formula  symmetry  case  theory  remark  result
CePdF6  P-31c  -  r²SCAN  -  ΔE_hull 53 meV/atom; cohesive energy per atom 4.63 eV atom⁻¹; density 4.70 g/cc
C12H12CdN12  P-1  -  r2SCAN+rVV10  -  CB effective mass m_n* within the layers 4.4 mₑ; electron density-of-states effective mass 3.9 mₑ; effective DOS N_c (T = 300 K) 2e+20 cm^-3; gap to the next-higher conduction band 0.09 eV; hole mass 22 mₑ; m_h* (∥ layers) 16 mₑ
Zn2SiSe4  I-42m  holes  r2SCAN+SOC  -  Seebeck coefficient at 600 K and a carrier concentration of 1e+18 cm⁻³ 769 μV/K; Seebeck coefficient at 600 K and a carrier concentration of 1e+19 cm⁻³ 571 μV/K; Seebeck coefficient at 600 K and a carrier concentration of 1e+20 cm⁻³ 375 μV/K; Seebeck coefficient at 600 K and a carrier concentration of 1e+21 cm⁻³ 188 μV/K
K2CuNbS4  Fddd  -  HSE06  -  calculated E_gap 2.40 eV
orthorhombic YF3(010)/cubic ZnTe(110) interface  -  -  r2SCAN+rVV10 with HSE06 band edges  -  VBO (YF3 relative to ZnTe) -5.51 eV; CBO (YF3 relative to ZnTe) 2.77 eV
YAsSe  Pnma  -  r²SCAN  without LO-TO splitting  highest phonon wavenumber at q = 0 (without LO–TO splitting) 204 cm-1
Ba3Ga3N5  C2/c  -  HSE06  -  calculated E_gap 2.60 eV
a-TiO2–SiO2–Ta2O5 (49.7 mol% TiO2, 37.3 mol% SiO2, 13 mol% Ta2O5)  -  -  r2SCAN+rVV10  a learned potential made the glass  Cahill minimum lattice thermal conductivity at 300 K 0.92 W/mK; Cahill-Pohl minimum thermal conductivity at high temperature 1.0 W/mK; longitudinal sound velocity v_l 4.71 km s⁻¹; v_T 2.77 km s⁻¹
Ca2Sb2S5  P2_1/c  interstitial hydrogen  HSE06  -  trap level E_t − E_v (−1/+1) 1.37 eV; trap depth E_c − E_t (−1/+1) 0.77 eV
Sc2Pt2Zn  Immm  -  r²SCAN  -  Sc 3d contribution to N(E_F) in states per eV per Sc atom 1.03; Pt 5d contribution to N(E_F) in states per eV per Pt atom 0.13; Zn 3d contribution to N(E_F) in states per eV per Zn atom 0.011
a-SiO2–Ta2O5–Y2O3 (90.7 mol% SiO2, 4.9 mol% Ta2O5, 4.4 mol% Y2O3)  -  -  a learned potential  -  density 2.841 g/cc; number density (ρ_N) 65.263 atoms/nm³; mean cationic coordination number 4.251
AuGaSe2  Cc  -  r2SCAN+rVV10  -  ΔE_hull 43 meV/atom; cohesive energy per atom 3.47 eV atom⁻¹; density 7.41 g/cc; formation energy per atom including spin-orbit coupling -0.399 eV atom⁻¹